DFT results

Compound & Symmetry & Functional & Volume of the unit cell (7 atoms) [Å³] \\
\hline
MgAu5P & P4/mmm & OFR2 & 122.5 \\